Calculated properties

orthorhombic Cd4S2SeTe [Pmmm] by r²SCAN => unit cell volume (8 atoms) 185.0 Å³
trigonal CaHfBr6 [P-31m] by r²SCAN => unit cell volume (Z = 1) 295.5 Å³
monoclinic Sn2SiS4 [P2/c] by r2SCAN+rVV10 => unit cell volume 368.8 Å³, number of atoms in the cell 14
Cu2PbTe3 [Imm2] by SevenNet-0 (machine-learned potential) (remark: doubtful: it relaxed to a cell whose proportions differ from the given one's by over 8%) => unit cell volume (Z = 2) 367.8 Å³, volume per atom 30.65 Å³
ZnInGaTe3S [P1] by r2SCAN+D3(BJ) => unit cell volume 204.7 Å³, number of atoms in the cell 7
TaGe [F-43m] by r²SCAN => unit cell volume 197.0 Å³, number of formula units Z 4, volume per atom 24.62 Å³
orthorhombic YSbSe3 [Pnma] by r²SCAN => unit cell volume (20 atoms) 535.4 Å³, volume per atom 26.77 Å³
Mg2SnGeO6 [R3] by GGA-PBE => unit cell volume (hexagonal axes) 325.6 Å³, number of formula units Z 3